DFT results

At the r²SCAN level, tetragonal Pa$_{2}$UBi (P4/mmm) shows a density of 15.10 g/cm³, an energy above competing phases of 158 meV/atom, a cohesive energy of 5.19 eV/atom and a states at Fermi level of 1.22 per eV per atom.